Task: estimate the EAM (force field) result for MoTa<sub>5</sub> in Cmmm.
Answer: unit-cell volume 210.7 Å³, number of formula units Z 2 and volume per atom 17.55 Å³

Q: What does HSE12 give for CuRh<sub>8</sub> in I4/mmm?
A: The unit-cell volume is 241.0 Å³ and the number of formula units Z is 2.

Q: What does MACE-MPA-0 (machine-learned potential) give for GaVO<sub>3</sub> in P6<sub>3</sub>/mmc?
A: The unit-cell volume is 107.3 Å³, the number of formula units Z is 2 and the volume per atom is 10.73 Å³.

Q: What does r²SCAN+D4 give for α-GeSe in Pnma?
A: The unit-cell volume (8 atoms) is 192.7 Å³ and the volume per atom is 24.09 Å³.